First-principles data

r2SCAN+rVV10 run on Y8Ge3BiTe4 (R-3m) finished: yttrium 4d density of states at the Fermi energy per eV per yttrium atom = 0.27, germanium 4s density of states at the Fermi energy per eV per germanium atom = 0.001, germanium 4p density of states at the Fermi energy per eV per germanium atom = 0.062, bismuth 6s density of states at the Fermi energy per eV per bismuth atom = 0.001, bismuth 6p density of states at the Fermi energy per eV per bismuth atom = 0.050, tellurium 5s density of states at the Fermi energy per eV per tellurium atom = 0.001
r2SCAN run on La3Pd2Ga9 (Immm) finished: lanthanum 5d density of states at the Fermi energy per eV per lanthanum atom = 0.45, lanthanum 4f density of states at the Fermi energy per eV per lanthanum atom = 0.061, palladium 4d density of states at the Fermi energy per eV per palladium atom = 0.18, gallium 4s density of states at the Fermi energy per eV per gallium atom = 0.055, gallium 4p density of states at the Fermi energy per eV per gallium atom = 0.14
r2SCAN run on Mg6GaBi (Amm2) finished: gallium 4s density of states at the Fermi energy per eV per gallium atom = 0.050, gallium 4p density of states at the Fermi energy per eV per gallium atom = 0.30, bismuth 6s density of states at the Fermi energy per eV per bismuth atom = 0.030, bismuth 6p density of states at the Fermi energy per eV per bismuth atom = 0.17
r2SCAN run on Yb7Co4InGe12 (P4/m) finished: germanium 4p density of states at the Fermi energy per eV per germanium atom = 0.30